According to r2SCAN+D3(BJ), Mo1 S6 W2 in Cm, no. 8 (biaxially strained by +1.2% in the (001) plane) (remark: without LO-TO splitting) has an ω_max(Γ) of 453 cm-1.
At the SevenNet-l3i5 (machine-learned potential) level, Cs1 Ir1 S2 in R-3m, no. 166 (remark: without LO-TO splitting) shows an ω_max(Γ) of 308 cm-1.
According to PET-OMat-S (machine-learned potential), Al1 Fe1 Os1 Ti1 in F-43m, no. 216 (remark: without LO-TO splitting) has an ω_max(Γ) of 331 cm-1.
According to PET-OMAD-S+D3(BJ) (machine-learned potential), ordered BeHg2Te0.5Se2.5 in Cm, no. 8 (under biaxial strain of -4.5% in the (001) plane, other dimensions fixed) (remark: without LO-TO splitting) has an ω_max(Γ) of 596 cm-1.
According to HSE06+D3(BJ), F1 O1 Sb1 in Pna21, no. 33 (remark: without LO-TO splitting) has an ω_max(Γ) of 741 cm-1.
At the PET-OMAD-S (machine-learned potential) level, Al6O in R-3m (remark: without LO-TO splitting) shows an ω_max(Γ) of 644 cm-1.
At the PBEsol level, Ti6Bi2O in C2/m (remark: without LO-TO splitting) shows an ω_max(Γ) of 491 cm-1.
At the PET-OMat-S (machine-learned potential) level, Ir1 Ti1 in Pnma, no. 62 (remark: without LO-TO splitting) shows an ω_max(Γ) of 309 cm-1.